DFT results

Calculations on Sn₂MgO₅ (Cmcm) with HSE06+D3 yield a calculated minimum direct band gap of 3.99 eV, a density of 5.60 g/cm³ and a ΔE vs. competing phases of 80 meV/atom.